Simulation summary

VSnPtSe6 in Cm; rVV10; bulk modulus B: 44 GPa
Cs2Ni3Se4 in Fmmm; r²SCAN+rVV10; electron effective mass along a: 0.73 m_e; m_e* along b: 1.6 m_e; conduction-band effective mass along c: 2.2 m_e
bixbyite In2O3 in Ia-3, C on O's site next to interstitial H; r2SCAN meta-GGA (remark: C_O–H_i(+7) may not be converged; the host may rearrange around C_O–H_i(+5); C_O–H_i(+5) may not be converged); transition level (7+/5+) above E_v: 0.16 eV
MgGa₃ in No. 221; r²SCAN, from the Fermi surface; average plasma frequency ω_p: 9.71 eV
W₃Pt in No. 223, biaxially strained by -1% in the (001) plane; HSE06 hybrid DFT; DOS within ~0.2 eV of E_F: 0.644 states/eV per atom
WFeP₈(101̄0) surface in No. 163, WP₂ termination above 2 P; r2SCAN meta-GGA; specific surface energy: 1.38 J m-2
Hf₆PdSe₂ in No. 189; r2SCAN meta-GGA; heat of formation: -0.64 eV atom⁻¹
CrMn₂B₆ in No. 71; r2SCAN meta-GGA; nearest-neighbour spacing d(B–B): 1.76 angstrom; nearest-neighbour bond length d(Mn–B): 2.06 angstrom; nearest-neighbour bond length d(Cr–B): 2.10 angstrom
amorphous Fe61Co19Zr14B6; r2SCAN meta-GGA (remark: a learned potential made the glass); harmonic heat capacity at 500 K: 0.410 J/g·K; harmonic heat capacity at 600 K: 0.415 J/g·K
SrTiO3 in Imma, interstitial O, in the growth that favours it most; r²SCAN with HSE06 band edges (remark: further charges may be stable; By its imaginary polar vibration the perfect crystal would distort at 0 K, and these numbers are for the undistorted form); formation energy ΔE_f with the Fermi level at the center of the bandgap: 2.83 eV
K₅Eu₂Si₄O₁₃F in No. 11; r2SCAN meta-GGA; m_e* along b: 15 m_e
H₆InGaN₂F₆ in No. 8, biaxially strained by +2% in the (001) plane; PET-OMat-S+D3(BJ) (machine-learned potential); cell volume per atom: 10.4 Å^3/atom
Sr3HfGe2O9 in P-3m1, P substituting for O (next to 1 Ge and 1 Hf), 1 in 27; r²SCANh; theoretical largest gap near E_F: 1.889 eV; theoretical HOMO-LUMO energy gap ΔE_HL: 1.889 eV; total spin moment per cell: 1 Bohr magnetons; maximum site-projected spin moment: 0.390 Bohr magnetons
MgCd₄S₅ in No. 160, S vacancy defect, 3a site at x = 0, y = 0, z = 0.15, growth conditions giving the lowest defect formation energy; r²SCAN+rVV10 with HSE06 band edges; formation energy ΔE_f with the Fermi level at the center of the bandgap: 1.17 eV
Ga₂Al₅P₄As₃ in No. 160, biaxially strained by +1.5% in the (101̄0) plane; optPBE-vdW; theoretical VBM–CBM gap: 1.18 eV
Sr₄MgAg₃ in No. 25; r2SCAN meta-GGA; interband imaginary permittivity ε″ at 0.5 eV: 69; interband imaginary permittivity ε″ at 0.75 eV: 49; interband imaginary permittivity ε″ at 1 eV: 27; interband imaginary permittivity ε″ at 1.25 eV: 18; interband imaginary permittivity ε″ at 1.5 eV: 12; interband imaginary permittivity ε″ at 2 eV: 6.4
Ti₃W₂MoB₄ in No. 38; r2SCAN meta-GGA; L* value: 78; color coordinate a*: -1; b*: 3; C* value in CIELAB color space: 3
MgGeN2 in R-3m, +1% uniaxial strain along [1-100]; TM; energy difference ΔE with respect to the unstrained lattice: 2.033 meV atom⁻¹; axial stress under uniaxial loading (tensile positive): 3.834 GPa
CaSbF6 in R-3; r2SCAN meta-GGA; CBM effective mass: 5.50 m_e
perovskite GdMnO₃; r²SCAN0; heat of formation: -2.98 eV atom⁻¹
Li₄Ga₃Si₃O₁₂Br(110) surface in No. 218, Li₂Br termination above O and, on the other side, O termination above GaSiO; r2SCAN meta-GGA; averaged surface energy E_surf: 1.20 J m-2; average isotropic surface stress (positive = tensile): -0.6 N/m
Ba₄AuN in No. 63; r2SCAN meta-GGA; theoretical SOC-corrected band gap: 0.00 eV
SmYO₂(O₂) in No. 8; r²SCAN shifted to the HSE06 gap; n (λ = 589 nm, E at 41° to c): 1.91; refractive index at 589 nm for light polarized along b: 1.91; principal refractive index at 589 nm (33° from a): 2.05
Ni₅Pt₄ in No. 12; r2SCAN meta-GGA; N(E_F) with SOC: 1.07 per eV per atom; cohesive energy with SOC: 4.91 eV atom⁻¹
YPd₂Bi in No. 59; r2SCAN meta-GGA; reflectance (λ = 450 nm): 40 %; reflectance (λ = 550 nm): 48 %; reflectance (λ = 633 nm): 57 %; reflectance (λ = 650 nm): 58 %
Na₂SnS₃ in No. 36; r2SCAN meta-GGA; r2SCAN-BTE κ_l ∥ a at room temperature: 1.22 W m-1 K-1; b-axis lattice thermal conductivity at room temperature from the Boltzmann transport equation with r2SCAN: 1.19 W m-1 K-1; lattice contribution to the c-axis thermal conductivity at room temperature from Boltzmann transport theory at the r2SCAN level: 1.32 W m-1 K-1; phonon mean free path at 50% cumulative lattice thermal conductivity at room temperature (BTE, r2SCAN): 14.6 nm; isotropic average of the lattice thermal conductivity tensor at room temperature without isotopic disorder (phonon Boltzmann equation, r2SCAN meta-GGA): 1.25 W m-1 K-1; 4ph scattering rate Γ_4ph normalised by the total rate for heat-carrying modes at room temperature (BTE with r2SCAN force constants): 16.6 %
InGaAlSb3 in Cm, -3% uniaxial strain along [001]; HSE06 hybrid DFT; energy difference ΔE with respect to the unstrained lattice: 4.768 meV atom⁻¹; axial stress under uniaxial loading (tensile positive): -1.597 GPa
HfTi2AlC in P4/mmm; r2SCAN meta-GGA; ρ × λ (worst axis): 15.1 ×10⁻¹⁶ Ω m²
cubic LaRu₂(110)/orthorhombic YF₃(010) interface; r²SCAN+rVV10 with HSE06 band edges (remark: this method failed a lab check: a barrier's change between two metals on one substrate); n-type Schottky barrier height: 2.95 eV; p-type Schottky barrier height: 7.36 eV
Ti₂ZnGa in No. 225; r2SCAN meta-GGA; Ti 3d PDOS at E_F (states/eV/Ti atom): 1.06; Zn 3d PDOS at E_F (states/eV/Zn atom): 0.011; Ga 4s PDOS at E_F (states/eV/Ga atom): 0.007; Ga 4p PDOS at E_F (states/eV/Ga atom): 0.077
ZrTe₅ in No. 63; HSE06 with spin–orbit coupling; intrinsic electrical conductivity in the c direction divided by the relaxation time at room temperature: 0.58 ×10¹⁸ per Ω m s; intrinsic electrical conductivity in the c direction divided by the relaxation time at 600 K: 4.2 ×10¹⁸ per Ω m s; intrinsic electrical conductivity in the c direction divided by the relaxation time at 900 K: 12 ×10¹⁸ per Ω m s
SrAu₂Si₂ in No. 139; r2SCAN meta-GGA; bandwidth of hyperbolic dispersion: 0.00 eV; interband ε_2 averaged over 800–2500 nm: 23